Q: What does PET-OMat-S (machine-learned potential) give for ordered CoAl₀.₅Ga₁.₅ (Pn3̄m)?
A: The transverse sound velocity v_t of the polycrystalline aggregate is 2.353 km/s and the θ_D from the mean sound velocity is 318.5 K.

Q: What does HSE06 give for Cs2VI3F (Immm) (+3% uniaxial strain along [010], other dimensions held)?
A: The calculated band gap E_g is 2.9 eV.

Task: estimate the r2SCAN result for Pt1 Sn1 Y2 (P2₁/m).
Answer: bulk modulus B 82 GPa

Q: What does r2SCAN give for O3 Sr1 Ta1 (Pnma) (at 300 kelvin)?
A: The cubic-to-harmonic force ratio in percent at classical thermal displacements is 14, the percent 4-phonon contribution to τ⁻¹ of heat-carrying phonons is 17 and the tunnelling contribution as a percentage of thermal conductivity is 9.

Task: estimate the r²SCAN+rVV10 result for Ba5Sn2Te2 (Cmce).
Answer: calculated direct band gap 0.60 eV and calculated band gap with SOC 0.58 eV

Task: estimate the r²SCAN+rVV10 result for KAuGa3 (I4mm).
Answer: bulk modulus B 55 GPa

Task: estimate the HSE06 result for AlPS4 (C2/m).
Answer: calculated band gap E_g 3.0 eV

Q: What does GW (G0W0@HSE06) give for BN (boron nitride) (Fmm2) ([100], [010] shear strain component = +1.5%)?
A: The calculated band gap E_g is 5.5 eV.
As measured, unstrained BN (adamantine) has a band gap of 6.5 eV (300 K).

Q: What does r2SCAN give for Ga4 Ir1 La2 Pd3 (P4̄m2)?
A: The bulk modulus B is 115 GPa.

Task: estimate the r²SCAN+rVV10 result for Ba3 In2 Sb4 (C2/c).
Answer: average Bader charge of Ba 1.33 e, average Bader charge of In 0.44 e and average Bader charge of Sb -1.22 e

Task: estimate the SevenNet-l3i5 (machine-learned potential) result for Cu7 O12 Sc1 (Im3̄) (+1.5% isotropic strain within the (110) plane).
Answer: volume per atom 10 Å³ per atom

Task: estimate the r²SCAN+rVV10 result for ordered HgTe₀.₅Se₀.₅ (R3m).
Answer: ε_2 at 0.5 eV excluding the intraband (Drude) term 4.6, ε_2 at 0.75 eV excluding the intraband (Drude) term 3.9, ε_2 at 1 eV excluding the intraband (Drude) term 4.0, ε_2 at 1.25 eV excluding the intraband (Drude) term 4.1, ε_2 at 1.5 eV excluding the intraband (Drude) term 5.5 and ε_2 at 2 eV excluding the intraband (Drude) term 11